Crystal & Space group & Theory & Result \\
\hline
Ag2ZnIn2S5 & Cm, monoclinic & r2SCAN & cell volume V (20 atoms) 468.8 Å³; volume per atom 23.44 Å³ \\
PdRhO2 & R-3m & r2SCAN & unit cell volume (hexagonal axes) 144.4 Å³; number of formula units Z 3; volume per atom 12.03 Å³ \\
ZrAgZn & P-6m2, hexagonal & HISS & volume of the conventional unit cell (3 atoms) 53.83 Å³; volume per atom 17.94 Å³ \\
D022 TaGa3 & - & PBEsol & unit cell volume (8 atoms) 123.1 Å³ \\